Computed values

According to r²SCAN+rVV10, orthorhombic CeRbSe₃Zn (Cmcm) has an electrons per atom (filled shells, Rb 4p) of 6.0, a band centre from the valence band top (filled shells, Rb 4p) of -11.68 eV, an electrons per atom (filled shells, Ce 5d) of 1.8, an electrons per atom (filled shells, Ce 4f) of 1.3, a band centre from the valence band top (filled shells, Ce 4f) of -0.30 eV and an electrons per atom (filled shells, Zn 3d) of 10. At the r²SCAN+rVV10 level, monoclinic C₈H₅Br₂NO₄ (P2₁/c) shows an electrons per atom (filled shells, N 2p) of 1.9, a band centre from the valence band top (filled shells, N 2p) of -7.93 eV, an electrons per atom (filled shells, Br 4p) of 5.0 and a band centre from the valence band top (filled shells, Br 4p) of -2.09 eV.